Simulation summary

Q: What does DFT-r2SCAN give for InAl5P2Sb4 (Cm)?
A: The formation energy is -0.32 eV/atom.

Task: estimate the LAK result for Ti6SeO5 (P-62m, no. 189) (remark: doubtful: it includes the strain energy of another functional's geometry).
Answer: formation energy -2.16 eV/atom

Task: estimate the mBEEF result for CdY4Se7 (Cm) (remark: doubtful: it includes the strain energy of another functional's geometry).
Answer: formation energy -1.78 eV/atom

Q: What does r2SCAN+rVV10 give for La2Ni5B4 (C2/m, no. 12)?
A: The formation energy is -0.48 eV/atom.

Q: What does DFT-r2SCAN give for Zn2HfTiN4 (Pm, no. 6)?
A: The formation energy is -1.09 eV/atom.

Task: estimate the DFT-r2SCAN result for BaSn(IO3)6 (R3, no. 146).
Answer: formation energy -0.74 eV/atom

Q: What does DFT-r2SCAN give for In4GaBAs6 (C222)?
A: The formation energy is -0.22 eV/atom.

Task: estimate the DFT-r2SCAN result for Sr2Ga7Ge (P-4m2, no. 115).
Answer: formation energy -0.44 eV/atom

Task: estimate the DFT-r2SCAN result for SrCa2Au3 (Cmmm, no. 65).
Answer: formation energy -0.79 eV/atom

Q: What does TPSS give for Y5AuIn4 (P4/mmm) (remark: doubtful: it includes the strain energy of another functional's geometry)?
A: The formation energy is -0.60 eV/atom.

Task: estimate the rev-vdW-DF2 result for V2Ti2S5Se3 (Pm, no. 6).
Answer: formation energy -1.11 eV/atom

Q: What does DFT-r2SCAN give for NiAu8Zn2 (C2/m, no. 12)?
A: The formation energy is -0.06 eV/atom.